DFT results

With HSE06, we obtain for monoclinic La3SbO3 in No. 12 a unit cell volume of 617.7 Å³ and a number of atoms in the cell of 28.